Simulation summary

| Formula | Symmetry | Theory | Remark | Result |
|---|---|---|---|---|
| EuPdGe | No. 62 | DFT-r2SCAN | - | magnetic moment 0.00 μB/formula unit |
| BaSrCaRuO6 | No. 82 | DFT-PBEsol | another spin order may be lower | magnetic moment per formula unit 1.97 μB |
| (NO2)B2F7 | No. 5 | r²SCAN+rVV10 | - | magnetic moment 0.00 μB per formula unit |
| Ta5Ni2Ge3 | C2/m | DFT-r2SCAN | - | total magnetization per formula unit 0.00 μB |
| Rb2TeS2 | Cmc21 | r²SCAN+rVV10 | - | magnetic moment 0.00 μB/formula unit |
| NaCdPb | No. 189 | DFT-r2SCAN | - | total spin moment 0.00 μB/formula unit |
| V3NiCo4Si4 | No. 6 | WC | doubtful; another spin order may be lower | total magnetic moment per formula unit 2.21 μB |
| MnGa2S2Se2 | No. 1 | PBEsol+SOC | other calculations of this phase find no net moment | total spin moment 5.00 μB/formula unit |
| ScGeH | No. 62 | DFT-r2SCAN | - | magnetic moment 0.00 μB per formula unit |
| Li4Ba3Sn2N6 | No. 12 | r²SCANh | - | total magnetic moment 0.00 μB/formula unit |
| CdCuCo4O8 | No. 216 | DFT-PBE | another spin order may be lower | total magnetic moment 0.93 μB per formula unit |
| CrRuP | No. 189 | DFT-r2SCAN | - | magnetic moment per formula unit 1.04 μB |
| 211 MAX phase Cr2AlC | - | r²SCANh | - | net moment per formula unit 0.10 μB |
| Mn2GeTaSe6 | No. 6 | r²SCAN+rVV10 | - | net moment 0.00 μB/formula unit |
| RhF5 | No. 15 | r²SCAN+rVV10 | - | total magnetic moment 0.00 μB per formula unit |
| Zr10In3Sb3 | No. 189 | r²SCAN+rVV10 | - | total spin moment per formula unit 0.00 μB |